Simulation summary

compound  method  hole barrier from the film into the substrate [eV]  electron barrier from the substrate into the film [eV]
cubic CdS(110)/CdSiAs<sub>2</sub>(101) interface  r2SCAN+rVV10 with HSE06 band edges  -1.16  -0.50